Computed values

At the r²SCAN with spin–orbit coupling level, rhombohedral Cu3NbS3Se (R3m) shows a 900 K conductivity-to-relaxation-time ratio (undoped) of 0.00032 ×10¹⁸ per Ω m s. At the r²SCAN with spin–orbit coupling level, trigonal Ca2SrTe3 (P-3m1) shows a 900 K conductivity-to-relaxation-time ratio (undoped) of 0.00022 ×10¹⁸ per Ω m s.